DFT results

Within r²SCAN, MgIr4Al3 in Cmmm is found to have an unscreened plasma frequency ωp from the r²SCAN functional of 5.94 eV, a ρ(300 K) for 8 nm × 8 nm wire from r2SCAN of 13.3 μΩ cm, an electrical resistivity due to phonon scattering at 77 K, calculated with Ziman's formula and the r2SCAN functional of 0.23 μΩ cm, a temperature coefficient of the phonon-limited resistivity at room temperature in r2SCAN of 0.39 % per K, a τ_Drude (300 K, r2SCAN) of 84.1 fs and a r2SCAN electrical resistivity anisotropy ratio (max/min) of 1.08. CuZn3 in P63/mmc was studied in r²SCAN, where its unscreened plasma frequency ωp from the r²SCAN functional equals 9.28 eV, its ρ(300 K) for 8 nm × 8 nm wire from r2SCAN equals 11.5 μΩ cm, its electrical resistivity due to phonon scattering at 77 K, calculated with Ziman's formula and the r2SCAN functional equals 0.62 μΩ cm, its temperature coefficient of the phonon-limited resistivity at room temperature in r2SCAN equals 0.36 % per K, its τ_Drude (300 K, r2SCAN) equals 15.3 fs and its ratio of the largest to the smallest principal resistivity equals 1.06. Within r²SCAN, Y2NiSb4 in P-4m2 is found to have an unscreened plasma frequency ωp from the r²SCAN functional of 3.91 eV, a ρ(300 K) for 8 nm × 8 nm wire from r2SCAN of 37.6 μΩ cm, an electrical resistivity due to phonon scattering at 77 K, calculated with Ziman's formula and the r2SCAN functional of 5.48 μΩ cm, a temperature coefficient of the phonon-limited resistivity at room temperature in r2SCAN of 0.35 % per K, a τ_Drude (300 K, r2SCAN) of 10.8 fs and a ratio of the largest to the smallest principal resistivity of 8.00. orthorhombic Ca2Pt2Be in #71 was studied in r²SCAN, where its unscreened plasma frequency ωp from the r²SCAN functional equals 5.26 eV, its ρ(300 K) for 8 nm × 8 nm wire from r2SCAN equals 13.7 μΩ cm, its electrical resistivity due to phonon scattering at 77 K, calculated with Ziman's formula and the r2SCAN functional equals 1.59 μΩ cm, its temperature coefficient of the phonon-limited resistivity at room temperature in r2SCAN equals 0.38 % per K, its Drude transport lifetime τtr at room temperature equals 17.1 fs and its r2SCAN electrical resistivity anisotropy ratio (max/min) equals 2.51.